First-principles data

Task: estimate the r2SCAN+U result for the nickel osmium oxide NiOsO4 (Cmmm, #65).
Answer: unit cell volume 125.8 Å³, number of formula units Z 2 and volume per atom 10.48 Å³

Task: estimate the r2SCAN+rVV10 result for the lithium manganese antimonide LiMnSb (P4/nmm, #129).
Answer: unit cell volume 133.1 Å³, number of atoms in the cell 6 and volume per atom 22.19 Å³